1. SrCaNiZn [R3m]: r2SCAN unit cell volume (hexagonal axes, Z = 3) 347.2 Å³
2. AlGaNi₂S₅ [R3m]: r²SCAN+rVV10 unit cell volume (hexagonal axes) 945.5 Å³, number of atoms in the cell 54
3. Ti3VIn2 [Amm2]: PET-OMat-S (machine-learned potential) cell volume V 217.6 Å³, number of formula units Z 2
4. ZrHf₃O [Cm]: r²SCAN+rVV10 volume of the unit cell 368.0 Å³, number of formula units Z 4
5. TlPbF3 [Pnma]: r²SCAN+rVV10 volume of the conventional unit cell 369.2 Å³, number of formula units Z 4
6. ReMoO6 [P4mm]: PET-MAD-S 1.6 (machine-learned potential) unit cell volume (8 atoms) 107.7 Å³
7. Au₈Ca₃Ge₃ [C2/m]: r2SCAN unit cell volume (Z = 2) 567.6 Å³, volume per atom 20.27 Å³
8. germanium(IV) fluoride (GeF₄) [C2/c]: r²SCAN+D3(BJ) unit cell volume 278.7 Å³, number of atoms in the cell 20, volume per atom 13.93 Å³
9. ZrAg₂Cs₂Te₄ [P4₂/mcm]: r2SCAN unit cell volume 677.7 Å³, number of formula units Z 2, volume per atom 37.65 Å³
10. ZnHgCdTe₃ [Imm2]: PBEsol unit cell volume 385.9 Å³, number of formula units Z 2, volume per atom 32.16 Å³
11. InNi₂La₂ [P4/mbm]: r2SCAN volume of the unit cell 225.0 Å³, number of formula units Z 2, volume per atom 22.50 Å³
12. VFeCoGa [P42/mmc]: r2SCAN volume of the conventional unit cell 92.28 Å³, number of atoms in the cell 8
13. Sr₃ScB₃O₉ [R3̄]: r2SCAN conventional cell volume (hexagonal axes) 1169 Å³, number of formula units Z 6
14. Zn₂Hg₂STe₃ [Pm]: Stillinger-Weber (force field) unit cell volume (8 atoms) 226.2 Å³
15. Cu4Ga4S3Se5 [P3m1]: PBE+D3(BJ) cell volume 335.9 Å³, number of formula units Z 1
16. Cu₂Ge [Fm3̄m]: PET-OMat-S (machine-learned potential) conventional cell volume (12 atoms) 183.3 Å³
17. WCs₂F₇ [C2/c]: r²SCAN+U cell volume (Z = 4) 748.8 Å³
18. In4B2P3As3 [Cm]: PBEsol cell volume 507.5 Å³, number of formula units Z 2
19. HfZn₂GeO₆ [R3]: SevenNet-l3i5 (machine-learned potential) cell volume V (hexagonal axes) 325.8 Å³, number of formula units Z 3, volume per atom 10.86 Å³
20. β-lithium metatitanate [C2/c]: PET-MAD-S 1.6 (machine-learned potential) unit cell volume (48 atoms) 421.6 Å³
21. Ni₃PtSi₄ [Pmc2₁]: SevenNet-l3i5 (machine-learned potential) conventional cell volume (Z = 2) 207.5 Å³
22. Y₅Ge [C2/m]: PBEsol unit cell volume (12 atoms) 351.0 Å³
23. KO₄Cl [F4̄3m]: PBEsol unit cell volume (Z = 4) 422.2 Å³
24. BaThPt2 [Pmmn]: r²SCAN+rVV10 unit-cell volume 213.7 Å³, number of atoms in the cell 8